Mo2In3Sb (Fmm2) | r2SCAN meta-GGA | electronic density of states near the Fermi level (within about 0.2 eV) 0.396 states/eV per atom
UPO (#129) | PBEsol+U (remark: doubtful) | electronic density of states near the Fermi level (within about 0.2 eV) 0.415 states/eV per atom | electron spin polarization in an energy window around E_F 43.35 %
WTi3Si2Ge2 (#47) | HSEsol | electronic density of states near the Fermi level (within about 0.2 eV) 0.408 states/eV per atom
Bi-IV, uniaxial strain ε = -3% along [010] | HSE06 hybrid DFT | electronic density of states near the Fermi level (within about 0.2 eV) 0.493 states/eV per atom | uniaxial tensile stress (negative in compression) -1.357 GPa
CoRuP2(001) slab (#11), 17.3 Å thin film | optPBE-vdW | electronic density of states near the Fermi level (within about 0.2 eV) 0.478 states/eV per atom
Y2AgAuTe (#187), at 6 GPa | TM | electronic density of states near the Fermi level (within about 0.2 eV) 1.016 states/eV per atom
corundum V2O3, +1% (11-20) biaxial strain | optB88-vdW | electronic density of states near the Fermi level (within about 0.2 eV) 0.293 states/eV per atom | electron spin polarization in an energy window around E_F 23.17 % | maximum local spin moment 1.031 Bohr magnetons; vs experimental value: unstrained V2O3 (R-3c): ordered moment 1.2 μB (for V)
Ti3ZnCo2 (#123) | BLYP | electronic density of states near the Fermi level (within about 0.2 eV) 1.024 states/eV per atom
Ti5Te(100) slab (#65), 4.0 Å thin film | DFT-LDA | electronic density of states near the Fermi level (within about 0.2 eV) 1.675 states/eV per atom
Co2NiGe2 (#160), at 8 GPa | WC | electronic density of states near the Fermi level (within about 0.2 eV) 0.479 states/eV per atom
Zr2Ta2WC5(100) slab (#12), 13.8 Å thin film | DFT (PBEsol) | electronic density of states near the Fermi level (within about 0.2 eV) 0.316 states/eV per atom
D022 TaAl3 (I4/mmm), +2% biaxial strain in the (001) plane | optB86b-vdW | electronic density of states near the Fermi level (within about 0.2 eV) 0.177 states/eV per atom | mean Fermi velocity ⟨v_F⟩ 3.076 10⁵ m/s | strain energy 12.06 meV/atom | mean in-plane stress σ_∥ (positive = tensile) 5.908 GPa
ordered Sb2S0.5Se2.5 (#12) | r2SCAN+D3(BJ) | electronic density of states near the Fermi level (within about 0.2 eV) 0.101 states/eV per atom
LaTa2Ge2 (I4/mmm) | DFT-LDA | electronic density of states near the Fermi level (within about 0.2 eV) 0.330 states/eV per atom
TaRuCu (I4mm) | r2SCAN meta-GGA | electronic density of states near the Fermi level (within about 0.2 eV) 0.516 states/eV per atom | mean Fermi velocity ⟨v_F⟩ 1.796 10⁵ m/s | intraband plasma frequency ω_p (isotropic average) 2.269 eV | intraband plasma energy for polarisation parallel to the basal plane 2.248 eV | unscreened plasma frequency along c 2.311 eV | ρ × λ (directional average) 43.26 10⁻¹⁶ Ω m²
Y2ZnIn (#123), uniaxial strain ε = -1.2% along [001] | PBEsol+SOC | electronic density of states near the Fermi level (within about 0.2 eV) 0.737 states/eV per atom | mean Fermi velocity ⟨v_F⟩ 3.080 10⁵ m/s
MgLa3Fe (Pm-3m) | WC | electronic density of states near the Fermi level (within about 0.2 eV) 1.091 states/eV per atom
Pt2AgGa (#123) | WC | electronic density of states near the Fermi level (within about 0.2 eV) 0.232 states/eV per atom | mean Fermi velocity ⟨v_F⟩ 10.48 10⁵ m/s
Ru (#166) | HSE06 hybrid DFT | electronic density of states near the Fermi level (within about 0.2 eV) 0.675 states/eV per atom | mean Fermi velocity ⟨v_F⟩ 6.711 10⁵ m/s
AgSn2Te3 (#71), uniaxial strain ε = +2% along [010] | AM05 | electronic density of states near the Fermi level (within about 0.2 eV) 0.404 states/eV per atom
Mn2Ge, (10-10) surface slab, ~14 Å thick, outermost Mn replaced by Ni | BLYP | electronic density of states near the Fermi level (within about 0.2 eV) 0.886 states/eV per atom | electron spin polarization in an energy window around E_F -1.24 % | maximum local spin moment 2.574 Bohr magnetons
V2MoIr (#123) | MS-B86bl | electronic density of states near the Fermi level (within about 0.2 eV) 1.054 states/eV per atom | mean Fermi velocity ⟨v_F⟩ 3.163 10⁵ m/s
WTiS4 (#8) | DFT-LDA | electronic density of states near the Fermi level (within about 0.2 eV) 0.550 states/eV per atom
La2Ge2Se (#166) | r2SCAN meta-GGA | electronic density of states near the Fermi level (within about 0.2 eV) 0.349 states/eV per atom
Zr2Si (#140) | DFT-LDA | electronic density of states near the Fermi level (within about 0.2 eV) 0.546 states/eV per atom
In2B2P3As (#156) | OFR2 | electronic density of states near the Fermi level (within about 0.2 eV) 0.304 states/eV per atom
LaZrN2 (R-3m), +2.25% biaxial strain in the (0001) plane, other dimensions held | rev-vdW-DF2 | electronic density of states near the Fermi level (within about 0.2 eV) 0.280 states/eV per atom | mean Fermi velocity ⟨v_F⟩ 7.145 10⁵ m/s | strain energy 17.39 meV/atom | mean in-plane stress σ_∥ (positive = tensile) 8.302 GPa
HgMn4S2Te3 (#160) | optB86b-vdW (remark: not the ground state) | electronic density of states near the Fermi level (within about 0.2 eV) 0.469 states/eV per atom | electron spin polarization in an energy window around E_F -65.92 % | maximum local spin moment 4.354 Bohr magnetons
TaSn3SSe7 (#6), 2D sheet, N = 2 layers | r2SCAN+D3(BJ) | electronic density of states near the Fermi level (within about 0.2 eV) 0.147 states/eV per atom
ScCr2Te4 (#12) | rev-vdW-DF2 | electronic density of states near the Fermi level (within about 0.2 eV) 0.560 states/eV per atom | electron spin polarization in an energy window around E_F 42.57 % | maximum local spin moment 3.149 Bohr magnetons
Nb2Ti2CN2 (#44) | r2SCAN+SOC | electronic density of states near the Fermi level (within about 0.2 eV) 0.453 states/eV per atom
GdCoGa2 (#65) | r2SCAN meta-GGA | electronic density of states near the Fermi level (within about 0.2 eV) 0.658 states/eV per atom | electron spin polarization in an energy window around E_F 6.07 % | maximum local spin moment 6.853 Bohr magnetons